Task: estimate the r2SCAN result for rhombohedral intermetallic LaRhPd₂Ga₄ in R3̄m, rhombohedral.
Answer: elastic shear modulus 44.5 GPa, Young's modulus 118 GPa, Poisson's coefficient ν 0.32, density 8.53 g/cm³, modulus of hydrostatic compression 107 GPa and A^U 1.9